Ag8Sn3 (space group C2/m, No. 12) by r2SCAN => real relative permittivity (n² − k²) at 633 nm -16, imaginary part of the relative permittivity at 633 nm 17
Sc6C2AsSe3 (space group C2/m, No. 12) by r2SCAN => colour parameter L* 69, CIELAB a* -2, CIE 1976 b* coordinate 5, CIELAB chroma 5
SrMn3Al9 (space group C2/m, No. 12) by r2SCAN => Mn 3d PDOS per atom integrated over occupied states 5.8, centre of gravity of the occupied Mn 3d states with respect to the Fermi energy -2.55 eV, Al 3p PDOS per atom integrated over occupied states 2.3, centre of gravity of the occupied Al 3p states with respect to the Fermi energy -3.70 eV
Ra2CeTaO6 (space group C2/m) by r2SCAN+U => average electron effective mass 0.74 m0
Ca3Cr2Si3O12 (space group Ia-3d) by r2SCAN+U => AFM ordering temperature (TN) 8.5 K, molecular-field ordering temperature 10 K, θCW 1.7 K, energy width of the spin-wave spectrum 2.9 meV, speed of the fastest magnons 0.58 km s⁻¹
HfTi2Ni4Sb4 (space group I-42m, No. 121), T = 600 K by r2SCAN => 50% thermal conductivity accumulation frequency at 100 nm grain size 64 cm^-1, 90% thermal conductivity accumulation frequency at 100 nm grain size 140 cm^-1
Ca2Pt3AuAl4 (space group P-4m2) by r2SCAN => real relative permittivity (n² − k²) at 633 nm -14, imaginary part of the relative permittivity at 633 nm 13
C (space group R-3m), +1.2% shear strain between [1-100] and [11-20] by GFN1-xTB (tight binding) (remark: doubtful: the cell may not be fully relaxed) => strain energy per atom 1.601 meV per atom, shear stress component 4.942 GPa
Ti4MoC4N (space group R-3m, No. 166) by r2SCAN => free-carrier plasma energy without interband screening 4.18 eV, unscreened plasma energy (minimum over polarisation directions) 3.71 eV, lowest plasmon excitation energy 12.60 eV, fraction of incident sunlight absorbed by an opaque specimen 47 %, visible transmittance T_vis at a film thickness of 10 nm 38 %, bandwidth of hyperbolic dispersion 0.00 eV
BaAg2SiSe2S2 (space group C2, No. 5) by r2SCAN+rVV10 => principal EFG component Vzz at the Si site 1.02 ×10²¹ V/m², EFG asymmetry (Si) 0.47, principal EFG component Vzz at the Se site 22.0 ×10²¹ V/m², EFG asymmetry (Se) 0.85, principal EFG component Vzz at the S site 9.44 ×10²¹ V/m², EFG asymmetry (S) 0.83
Mn3SnAs (space group P-4m2, No. 115) by LDA => formation energy 0.43 eV per atom
LaCuO2 (space group P63/mmc, No. 194) by HSE06 => optical permittivity ε_opt 4.01, index of refraction (n) 2.00, linear birefringence 0.125, sub-bandgap reflectance 0.111, electronic polarizability αe 8.65 Å³ per formula unit
Nb2Be17 (space group R-3m, No. 166) by r2SCAN => reflectivity at 450 nm 45 %, reflectivity at 550 nm 48 %, reflectivity at 633 nm 51 %, reflectivity at 650 nm 51 %
Pnma YScO3(100) on Cc Cu2GeSe3(010) by r2SCAN+rVV10 => work of separation 1.16 J m-2, shortest film–substrate distance 1.84 Å, interface dipole potential -1.51 eV
Mg3CdZn2O6 (space group Pmm2, No. 25), Al replacing Zn (site 1 of 2), site fraction 1/8 by r2SCAN+rVV10 (remark: doubtful: it includes the strain energy of another functional's geometry) => substitutional energy -3.33 eV
Cs4CuAuAs2 (space group C2/m, No. 12) by r2SCAN+rVV10 => energy above hull (E_hull) 0.0 meV per atom, cohesive energy of the solid 2.68 eV per atom, D_calc 5.68 g/cc, spin-orbit-corrected formation energy per atom -0.535 eV per atom